* LiEu₄(CN₂)₃I₃ (No. 194): r²SCAN number of electrons in occupied 2p states per N atom 3.9, occupied N 2p band centre relative to the VBM -5.98 eV, number of electrons in occupied 5p states per I atom 5.4, occupied I 5p band centre relative to the VBM -5.17 eV
* Pd₇P (No. 41): r²SCAN number of electrons in occupied 4d states per Pd atom 9.3, occupied Pd 4d band center relative to the Fermi level -2.65 eV, number of electrons in occupied 3p states per P atom 3.2, occupied P 3p band center relative to the Fermi level -5.63 eV